Computed values

1. rhombohedral SnGe2I6 (space group R-3, rhombohedral): r²SCAN+rVV10 crystal density 5.08 g/cm3, signed distance to the hull of all other phases (positive above) 4 meV/atom, cohesive energy 2.63 eV/atom
2. glassy (SiO2)0.777(MgO)0.16(Y2O3)0.064: r²SCAN+rVV10 (remark: a learned potential made the glass) mass per unit volume 2.809 g/cm3, modulus of elasticity in tension 81.922 GPa, average cation coordination 4.407, bond length (mean) 1.811 Å, ΔEf -3.065 eV/atom
3. hexagonal Al3Rh2Sr (space group P6/mmm, hexagonal): r2SCAN crystal density 5.67 g/cm3, signed distance to the hull of all other phases (positive above) 143 meV/atom, cohesive energy 4.63 eV/atom, N(EF) 0.54 per eV per atom
4. monoclinic Ho2C2Se (space group C2/c, monoclinic): r2SCAN crystal density 8.08 g/cm3, signed distance to the hull of all other phases (positive above) 33 meV/atom, N(EF) 0.26 per eV per atom
5. Sr2Fe2BiAsN (space group Cm), 1 + 1 superlattice: PBEsol (remark: not the ground state; doubtful) crystal density 7.043 g/cm3, mean NN distance 2.228 Å, length of lattice vector a 11.32 Å, b 4.046 Å, length of lattice vector c 7.320 Å, interaxial angle β in the conventional cell 124.6 °
6. α-W2HfO8: r2SCAN crystal density 5.81 g/cm3, signed distance to the hull of all other phases (positive above) 40 meV/atom, cohesive energy 6.77 eV/atom
7. trigonal Ga3AgY2 (space group P3m1, trigonal): r2SCAN crystal density 6.56 g/cm3, signed distance to the hull of all other phases (positive above) 27 meV/atom, cohesive energy 3.92 eV/atom, N(EF) 0.21 per eV per atom
8. hexagonal In3PtRh2Y3 (space group P-62m, hexagonal): r2SCAN crystal density 8.728 g/cm3, mean NN distance 2.864 Å, length of lattice vector a 7.527 Å, length of lattice vector c 3.924 Å, mean distance between the platinum site and the 6 closest atoms 2.774 Å
9. orthorhombic WTi3N6 (space group Cmc2_1, orthorhombic): r2SCAN crystal density 6.22 g/cm3, signed distance to the hull of all other phases (positive above) 226 meV/atom, cohesive energy 6.18 eV/atom
10. NiPd2F6 (space group Pnnm): r²SCAN+U crystal density 5.45 g/cm3, signed distance to the hull of all other phases (positive above) 17 meV/atom
11. rhombohedral AuLa (space group R-3m, rhombohedral): PBEsol crystal density 9.769 g/cm3, mean NN distance 3.068 Å, length of lattice vector a 4.139 Å, length of lattice vector c 11.54 Å, minimum pair distance r_min around Au sites 3.068 Å
12. monoclinic NaAsSeS (space group Pm, monoclinic): r²SCAN+rVV10 crystal density 3.70 g/cm3, signed distance to the hull of all other phases (positive above) 9 meV/atom, cohesive energy 3.18 eV/atom
13. MnNi2Pt9 (space group P-3m1): PBEsol crystal density 18.83 g/cm3, mean NN distance 2.701 Å, length of lattice vector a 5.432 Å, length of lattice vector c 6.653 Å, mean interatomic distance between manganese and its 12 nearest neighbouring atoms 2.720 Å, mean interatomic distance between nickel and its 12 nearest neighbouring atoms 2.714 Å
14. Li3Ba2NbN4 (space group C2/c): r²SCAN+rVV10 crystal density 4.86 g/cm3, signed distance to the hull of all other phases (positive above) 3 meV/atom, cohesive energy 4.56 eV/atom
15. tetragonal BeGeAs2 (space group I-42d, tetragonal): r2SCAN crystal density 4.86 g/cm3, signed distance to the hull of all other phases (positive above) -66 meV/atom, cohesive energy 3.60 eV/atom
16. tetragonal Al4TaTiLi2 (space group P4/mmm, tetragonal): r2SCAN crystal density 4.76 g/cm3, signed distance to the hull of all other phases (positive above) 58 meV/atom, cohesive energy 4.03 eV/atom, N(EF) 0.22 per eV per atom
17. monoclinic PtSr5C2S2 (space group Cm, monoclinic): r2SCAN crystal density 4.24 g/cm3, cohesive energy 4.79 eV/atom, N(EF) 0.128 per eV per atom
18. Cu2GaBTe4 (space group I-4): HSE06 crystal density 6.058 g/cm3, mean NN distance 2.409 Å, length of lattice vector a 5.877 Å, length of lattice vector c 11.40 Å, average nearest-neighbor distance for tellurium atoms 2.293 Å
19. CsRbCu2F6 (space group I422), at 4 GPa: r2SCAN crystal density 5.482 g/cm3, dilatation ΔV/V -9.091 %
20. orthorhombic NbBi3O5 (space group Pca2_1, orthorhombic): r²SCAN+rVV10 crystal density 8.25 g/cm3, signed distance to the hull of all other phases (positive above) 99 meV/atom, cohesive energy 4.91 eV/atom, N(EF) 0.05 per eV per atom
21. tetragonal PtCsFrH2 (space group I4mm, tetragonal): HSE06 crystal density 6.617 g/cm3, mean NN distance 2.285 Å
22. monoclinic GaCuO3 (space group C2/c, monoclinic): r2SCAN crystal density 5.53 g/cm3, signed distance to the hull of all other phases (positive above) 41 meV/atom, cohesive energy 4.37 eV/atom
23. Ta4B3 (space group Cmcm): r2SCAN crystal density 14.61 g/cm3, signed distance to the hull of all other phases (positive above) 8 meV/atom, cohesive energy 7.97 eV/atom, N(EF) 0.24 per eV per atom
24. monoclinic Co3NiS4 (space group Cm, monoclinic): r²SCAN+rVV10 crystal density 5.30 g/cm3, signed distance to the hull of all other phases (positive above) 58 meV/atom, cohesive energy 4.47 eV/atom, N(EF) 0.33 per eV per atom
25. LiYbFeF6 (space group P-1): r²SCAN+U crystal density 5.24 g/cm3
26. monoclinic Co2Zr2Sc4N (space group C2/m, monoclinic): r2SCAN crystal density 5.13 g/cm3, cohesive energy 5.21 eV/atom, N(EF) 0.623 per eV per atom
27. tetragonal Bi2Pd2Sr (space group P4/nmm, tetragonal): r²SCAN+rVV10 crystal density 9.48 g/cm3
28. triclinic Nb2NdRbO6 (space group P-1, triclinic), spin-paired calculation: r2SCAN crystal density 5.07 g/cm3, N(EF) 0.144 per eV per atom
29. rhombohedral ordered In0.2Al0.8P0.2Sb0.8 (space group R3m, rhombohedral): r2SCAN crystal density 4.291 g/cm3, mean NN distance 2.601 Å, length of lattice vector a 4.322 Å, length of lattice vector c 53.15 Å, mean distance between the indium site and the 4 closest atoms 2.762 Å
30. monoclinic IrAu2O3 (space group P2, monoclinic): r2SCAN crystal density 13.05 g/cm3, signed distance to the hull of all other phases (positive above) 60 meV/atom, cohesive energy 4.20 eV/atom, N(EF) 0.38 per eV per atom
31. Rb2TeSe4 (space group C2/m): r²SCAN+rVV10 crystal density 4.57 g/cm3, signed distance to the hull of all other phases (positive above) -26 meV/atom, cohesive energy 2.89 eV/atom
32. tetragonal Sc4CuN4 (space group I4/mmm, tetragonal): r2SCAN crystal density 4.72 g/cm3, cohesive energy 6.17 eV/atom, N(EF) 0.145 per eV per atom